Simulation summary

## Nb3TaO10 in Pm, monoclinic
MACE-MPA-0 (machine-learned potential) results
unit cell volume: 247.1 Å³
number of formula units Z: 1

## U2Rb2Se5 in Cmce, orthorhombic
r²SCAN+rVV10 results
unit cell volume: 1049 Å³
number of atoms in the cell: 36

## Li2SeO in P-6m2, hexagonal
SevenNet-0 (machine-learned potential) results
remark: doubtful: it relaxed to a cell whose proportions differ from the given one's by over 8%
unit cell volume: 107.3 Å³
number of atoms in the cell: 8
volume per atom: 13.42 Å³

## Pt5Au4 in I4/mmm
BEEF-vdW results
unit cell volume (Z = 2): 306.6 Å³
volume per atom: 17.04 Å³

## In2Ba4Te2Se5 in P4/mbm, tetragonal
r²SCAN+rVV10 results
unit cell volume (Z = 2): 839.5 Å³

## Pd2MgLi in P4/mmm, tetragonal
r2SCAN results
unit cell volume: 57.16 Å³
number of atoms in the cell: 4

## ZrTaRu2 in P4/mmm
SCAN+rVV10 results
unit cell volume: 65.32 Å³
number of formula units Z: 1

## Bi2Ca in Cmcm, orthorhombic
vdW-DF-cx results
unit cell volume (Z = 4): 359.8 Å³

## MgZnSSe in P3m1
SevenNet-0 (machine-learned potential) results
unit cell volume: 187.2 Å³
number of formula units Z: 2

## ZrNaTeSe in R3m, rhombohedral
HSE06 results
unit cell volume (hexagonal axes): 299.9 Å³
number of atoms in the cell: 12

## RhLi4H4 in I4/m, tetragonal
r2SCAN results
unit cell volume (Z = 2): 159.1 Å³

## AlCuNb4 in I422, tetragonal
HSE06 results
unit cell volume (Z = 2): 198.8 Å³

## TlCuTe2 in I-42d, tetragonal
LDA results
unit cell volume (Z = 4): 486.4 Å³

## Hg3ZnTe4 in I-42m
r²SCAN+rVV10 results
unit cell volume: 526.6 Å³
number of formula units Z: 2

## MnCoB2 in Pmc21
r2SCAN results
unit cell volume: 64.16 Å³
number of atoms in the cell: 8
volume per atom: 8.020 Å³

## AgPd2Sc3 in P4/mmm, tetragonal
HSE06 results
unit cell volume (6 atoms): 112.5 Å³
volume per atom: 18.75 Å³

## Sn3Ba4SiGe4 in P1, triclinic
r2SCAN results
unit cell volume: 368.7 Å³
number of formula units Z: 1

## NbWGeSi3 in Cm, monoclinic
PBEsol results
unit cell volume (12 atoms): 171.1 Å³

## SnCl3 in R-3c, rhombohedral
r²SCAN+rVV10 results
unit cell volume (hexagonal axes, 24 atoms): 650.2 Å³

## Gd7CoI12 in P1
r²SCAN+rVV10 results
unit cell volume: 730.8 Å³
number of atoms in the cell: 20

## ScLi in C2/m, monoclinic
PET-OMat-S (machine-learned potential) results
unit cell volume (8 atoms): 171.4 Å³

## CuNbSe2 in P63mc, hexagonal
HSE06 results
unit cell volume (8 atoms): 149.9 Å³

## Zr3Ca5F22 in P21212, orthorhombic
r2SCAN results
unit cell volume (60 atoms): 730.2 Å³

## ZrGeSiO6 in P2, monoclinic
PET-MAD-S 1.6 (machine-learned potential) results
unit cell volume: 163.0 Å³
number of formula units Z: 1

## PbS2 in Pnnm, orthorhombic
PBEsol results
unit cell volume (Z = 2): 164.0 Å³

## Sn2InPt2RuY3 in Amm2, orthorhombic
r2SCAN results
unit cell volume: 385.6 Å³
number of atoms in the cell: 18

## MoMn3S8 in R-3m, rhombohedral
r²SCAN+rVV10 results
unit cell volume (hexagonal axes, 36 atoms): 685.5 Å³
volume per atom: 19.04 Å³

## Rh2YP2 in P4/nmm, tetragonal
PBEsol results
unit cell volume (10 atoms): 155.5 Å³

## ordered AlP0.8As0.2 in I-4m2, tetragonal
revTPSS results
unit cell volume: 420.9 Å³
number of atoms in the cell: 20

## A15 Nb3Ge
optB88-vdW results
unit cell volume (8 atoms): 137.3 Å³
volume per atom: 17.16 Å³

## Re2NbSe2Te4 in P3m1, trigonal
rVV10 results
unit cell volume: 233.7 Å³
number of formula units Z: 1

## CuCsO in Cmcm, orthorhombic
SevenNet-0 (machine-learned potential) results
unit cell volume: 327.8 Å³
number of atoms in the cell: 12